(N2H6)(AsF3)F2 [Ama2] by r2SCAN+rVV10 → effective mass of electrons 1.50 m0
zabuyelite (dilithium carbonate) [C2/c] by r²SCAN → 2p-projected electron count per C site in the occupied bands 1.4, carbon 2p band centre (filled states only, valence band top at zero) -5.77 eV, 2p-projected electron count per O site in the occupied bands 4.9, oxygen 2p band centre (filled states only, valence band top at zero) -2.90 eV
InCuSb [F-43m] by r²SCAN → enthalpy of formation 0.01 eV per atom
NbNiAl2 [Pmmn] by HSE → mean density of states in a window of roughly ±0.2 eV centred on EF 0.385 states/eV per atom